First-principles data

tetragonal ordered Hf₀.₅Zr₀.₂₅Ti₀.₂₅O₂ (P4̄m2)
functional: DFT (PBEsol)
conventional cell volume (12 atoms): 127.2 Å³

orthorhombic Y₂ZnGa (Amm2)
functional: PET-MAD-S 1.6 (machine-learned potential)
volume of the conventional unit cell (8 atoms): 190.9 Å³
volume per atom: 23.86 Å³

rhombohedral In₃GaP₄ (R3m)
functional: CHGNet 0.3.0+D3(BJ) (machine-learned potential)
unit cell volume (hexagonal axes): 565.6 Å³
number of formula units Z: 3
volume per atom: 23.57 Å³

rhombohedral ordered Al₀.₅Ga₁.₅O₃ (R3)
functional: DFT (PBEsol)
unit-cell volume (hexagonal axes, 30 atoms): 283.0 Å³